Ba3Si2As4 (C2/c), negative charge carriers (e⁻) by r2SCAN + SOC (remark: The undoped crystal's own electrons and holes change the coefficient by 10 μV/K or more up to 10¹⁸ per cm³ at 900 K, and the second set's often at heavier doping and lower temperature too. Those values hang on the gap, and on giving electrons and holes the same relaxation time. r2SCAN usually makes a gap too narrow. HSE06 gives these bands a gap of 1.32 eV) -> maximum PF/τ at 300 K with a Seebeck coefficient of at least 100 μV/K in magnitude 4.8 ×10¹⁰ W/(m K² s)
BeHgS2 (Pna2_1), valence-band holes by r2SCAN + SOC -> maximum PF/τ at 300 K with a Seebeck coefficient of at least 100 μV/K in magnitude 8.1 ×10¹⁰ W/(m K² s)
brownmillerite In2Sr2O5 (Ima2), valence-band holes by r2SCAN + SOC -> maximum power factor divided by relaxation time at 300 K 7.6 ×10¹⁰ W/(m K² s), maximum power factor divided by relaxation time at 600 K 14 ×10¹⁰ W/(m K² s), maximum power factor divided by relaxation time at 900 K 20 ×10¹⁰ W/(m K² s)
alpha-La2S3, negative charge carriers (e⁻) by r2SCAN + SOC -> maximum power factor divided by relaxation time at 300 K 2.9 ×10¹⁰ W/(m K² s), maximum power factor divided by relaxation time at 600 K 7.5 ×10¹⁰ W/(m K² s), maximum power factor divided by relaxation time at 900 K 13 ×10¹⁰ W/(m K² s)
Ba2PrSbO6 (Fm-3m), holes by r2SCAN + SOC -> maximum power factor divided by relaxation time at 300 K 34 ×10¹⁰ W/(m K² s), maximum power factor divided by relaxation time at 600 K 57 ×10¹⁰ W/(m K² s), maximum power factor divided by relaxation time at 900 K 67 ×10¹⁰ W/(m K² s)
PtBa (P6_3/mmc), valence-band holes by r2SCAN + SOC (remark: The undoped crystal's own electrons and holes change the coefficient by 10 μV/K or more up to 10²¹ per cm³ at 300 K, up to 10²¹ at 600 K and up to 10²¹ at 900 K, and the second set's often at heavier doping and lower temperature too. Those values, of which some even have their sign reversed, hang on the overlap, and on giving electrons and holes the same relaxation time. HSE06 gives these bands no gap) -> maximum power factor divided by relaxation time at 300 K 2.5 ×10¹⁰ W/(m K² s), maximum power factor divided by relaxation time at 600 K 7.8 ×10¹⁰ W/(m K² s), maximum power factor divided by relaxation time at 900 K 8.9 ×10¹⁰ W/(m K² s)
SiAsSe3 (R-3), valence-band holes by r2SCAN + SOC -> maximum power factor divided by relaxation time at 300 K 6.4 ×10¹⁰ W/(m K² s), maximum power factor divided by relaxation time at 600 K 15 ×10¹⁰ W/(m K² s), maximum power factor divided by relaxation time at 900 K 24 ×10¹⁰ W/(m K² s)
Cu2O (Cmcm), holes by HSE06 + SOC -> maximum power factor divided by relaxation time at 300 K 33 ×10¹⁰ W/(m K² s), maximum power factor divided by relaxation time at 600 K 68 ×10¹⁰ W/(m K² s), maximum power factor divided by relaxation time at 900 K 89 ×10¹⁰ W/(m K² s)
InBi3O6 (R-3), valence-band holes by HSE06 + SOC -> maximum power factor divided by relaxation time at 300 K 12 ×10¹⁰ W/(m K² s), maximum power factor divided by relaxation time at 600 K 14 ×10¹⁰ W/(m K² s), maximum power factor divided by relaxation time at 900 K 15 ×10¹⁰ W/(m K² s)
Al3LuC3 (P6_3/mmc), valence-band holes by r2SCAN + SOC (remark: The undoped crystal's own electrons and holes change the coefficient by 10 μV/K or more up to 10¹⁹ per cm³ at 600 K and up to 10²⁰ at 900 K, and the second set's often at heavier doping and lower temperature too. Those values, of which some even have their sign reversed, hang on the gap, and on giving electrons and holes the same relaxation time. r2SCAN usually makes a gap too narrow. HSE06 gives these bands a gap of 0.70 eV) -> maximum PF/τ at 600 K with a Seebeck coefficient of at least 100 μV/K in magnitude 11 ×10¹⁰ W/(m K² s)
UH12C8O6 (P-1), valence-band holes by r2SCAN + SOC -> maximum power factor divided by relaxation time at 300 K 11 ×10¹⁰ W/(m K² s), maximum power factor divided by relaxation time at 600 K 10 ×10¹⁰ W/(m K² s), maximum power factor divided by relaxation time at 900 K 8.9 ×10¹⁰ W/(m K² s)
ZnSnAsP (Cc), holes by r2SCAN + SOC (remark: The undoped crystal's own electrons and holes change the coefficient by 10 μV/K or more up to 10¹⁸ per cm³ at 900 K, and the second set's often at heavier doping and lower temperature too. Those values hang on the gap, and on giving electrons and holes the same relaxation time. r2SCAN usually makes a gap too narrow. HSE06 gives these bands a gap of 1.14 eV) -> maximum power factor divided by relaxation time at 300 K 10 ×10¹⁰ W/(m K² s), maximum power factor divided by relaxation time at 600 K 35 ×10¹⁰ W/(m K² s), maximum power factor divided by relaxation time at 900 K 67 ×10¹⁰ W/(m K² s)
ordered Mg0.25Cd0.25Zn0.5O (I-42m), negative charge carriers (e⁻) by HSE06 + SOC -> maximum power factor divided by relaxation time at 300 K 2.1 ×10¹⁰ W/(m K² s), maximum power factor divided by relaxation time at 600 K 5.9 ×10¹⁰ W/(m K² s), maximum power factor divided by relaxation time at 900 K 11 ×10¹⁰ W/(m K² s)
SrCaF4 (R-3m), holes by HSE06 + SOC -> maximum power factor divided by relaxation time at 300 K 23 ×10¹⁰ W/(m K² s), maximum power factor divided by relaxation time at 600 K 26 ×10¹⁰ W/(m K² s), maximum power factor divided by relaxation time at 900 K 22 ×10¹⁰ W/(m K² s)
ordered Cd0.75Zn0.25O (P-43m), negative charge carriers (e⁻) by r2SCAN + SOC (remark: The undoped crystal's own electrons and holes change the coefficient by 10 μV/K or more up to 10¹⁸ per cm³ at 600 K and up to 10¹⁹ at 900 K, and the second set's often at heavier doping and lower temperature too. Those values hang on the gap, and on giving electrons and holes the same relaxation time. r2SCAN usually makes a gap too narrow. HSE06 gives these bands a gap of 1.21 eV) -> maximum PF/τ at 600 K with a Seebeck coefficient of at least 100 μV/K in magnitude 2.7 ×10¹⁰ W/(m K² s), maximum PF/τ at 900 K with a Seebeck coefficient of at least 100 μV/K in magnitude 5.3 ×10¹⁰ W/(m K² s)
Zn2PN3 (Cmc21), holes by HSE06 + SOC -> maximum power factor divided by relaxation time at 300 K 23 ×10¹⁰ W/(m K² s), maximum power factor divided by relaxation time at 600 K 62 ×10¹⁰ W/(m K² s), maximum power factor divided by relaxation time at 900 K 89 ×10¹⁰ W/(m K² s)